* DyCr₄Al₈ [I4/mmm]: r²SCAN energy above the hull (EAH) 0.0 meV per atom, density of states at the Fermi level 0.28 per eV per atom, γ_band 8.6 mJ/(mol K²), mass density 4.63 g/cm^3, total mag. moment w/o 4f contribution 0.00 μB per formula unit
* BaV₆S₈ [R-3]: r²SCAN energy above the hull (EAH) 115 meV per atom, cohesive energy per atom 4.92 eV atom⁻¹, density of states at the Fermi level 0.55 per eV per atom, γ_band 19.5 mJ/(mol K²), mass density 4.02 g/cm^3
* LaCo₄Al [Cmmm]: r²SCAN energy above the hull (EAH) 71 meV per atom, cohesive energy per atom 4.54 eV atom⁻¹, density of states at the Fermi level 0.53 per eV per atom, γ_band 7.44 mJ/(mol K²), mass density 7.17 g/cm^3
* ZnSc₅S₈ [F-43m]: r²SCAN energy above the hull (EAH) 62 meV per atom, cohesive energy per atom 5.20 eV atom⁻¹, density of states at the Fermi level 0.30 per eV per atom, γ_band 9.8 mJ/(mol K²), mass density 3.04 g/cm^3
* Ba₄Zn₃Al [Pmm2]: r²SCAN energy above the hull (EAH) 11 meV per atom, cohesive energy per atom 2.22 eV atom⁻¹, density of states at the Fermi level 0.67 per eV per atom, γ_band 12.64 mJ/(mol K²), mass density 4.54 g/cm^3
* La₄Ir₃Pd [Pmm2]: r²SCAN energy above the hull (EAH) 31 meV per atom, cohesive energy per atom 5.94 eV atom⁻¹, density of states at the Fermi level 0.37 per eV per atom, γ_band 6.96 mJ/(mol K²), mass density 10.6 g/cm^3, E_form (SOC) -0.763 eV atom⁻¹
* BaAu₂In₅ [C2/m]: r²SCAN energy above the hull (EAH) 31 meV per atom, cohesive energy per atom 3.08 eV atom⁻¹, density of states at the Fermi level 0.34 per eV per atom, γ_band 6.40 mJ/(mol K²), mass density 8.94 g/cm^3, E_form (SOC) -0.480 eV atom⁻¹
* Sc2Pd6Pt [Fmmm]: r²SCAN energy above the hull (EAH) 78 meV per atom, cohesive energy per atom 5.00 eV atom⁻¹, density of states at the Fermi level 0.43 per eV per atom, γ_band 9.09 mJ/(mol K²), mass density 10.77 g/cm^3, E_form (SOC) -0.733 eV atom⁻¹
* Ba₂TiSeS₃ [Immm]: r²SCAN+rVV10 energy above the hull (EAH) 78 meV per atom, cohesive energy per atom 5.07 eV atom⁻¹, density of states at the Fermi level 0.03 per eV per atom, γ_band 0.56 mJ/(mol K²), mass density 4.49 g/cm^3
* LaPd₃Bi₃ [P6₃/m]: r²SCAN+rVV10 energy above the hull (EAH) 82 meV per atom, cohesive energy per atom 4.16 eV atom⁻¹, density of states at the Fermi level 0.64 per eV per atom, γ_band 10.57 mJ/(mol K²), mass density 10.58 g/cm^3, E_form (SOC) -0.529 eV atom⁻¹
* LaCuAl₂ [Cmcm]: r²SCAN energy above the hull (EAH) 18 meV per atom, cohesive energy per atom 4.21 eV atom⁻¹, density of states at the Fermi level 0.62 per eV per atom, γ_band 5.88 mJ/(mol K²), mass density 5.06 g/cm^3
* La₅Y₃Te₈ [R-3m]: r²SCAN+rVV10 energy above the hull (EAH) 14 meV per atom, cohesive energy per atom 5.12 eV atom⁻¹, density of states at the Fermi level 0.63 per eV per atom, γ_band 23.7 mJ/(mol K²), mass density 6.45 g/cm^3, E_form (SOC) -1.721 eV atom⁻¹
* MgZrIrPd [F-43m]: r²SCAN energy above the hull (EAH) 67 meV per atom, cohesive energy per atom 5.43 eV atom⁻¹, density of states at the Fermi level 0.51 per eV per atom, γ_band 4.80 mJ/(mol K²), mass density 10.25 g/cm^3, E_form (SOC) -0.766 eV atom⁻¹
* Ti₃MoIr [Cmcm]: r²SCAN energy above the hull (EAH) 0.0 meV per atom, cohesive energy per atom 5.92 eV atom⁻¹, density of states at the Fermi level 0.35 per eV per atom, γ_band 4.15 mJ/(mol K²), mass density 9.19 g/cm^3, E_form (SOC) -0.564 eV atom⁻¹
* FePtP [P4/nmm]: r²SCAN energy above the hull (EAH) 237 meV per atom, cohesive energy per atom 4.86 eV atom⁻¹, density of states at the Fermi level 0.41 per eV per atom, γ_band 2.91 mJ/(mol K²), mass density 11.91 g/cm^3, E_form (SOC) -0.264 eV atom⁻¹
* YCu2Ge2 [I4/mmm]: r²SCAN energy above the hull (EAH) 0.0 meV per atom, cohesive energy per atom 4.49 eV atom⁻¹, density of states at the Fermi level 0.22 per eV per atom, γ_band 2.60 mJ/(mol K²), mass density 7.19 g/cm^3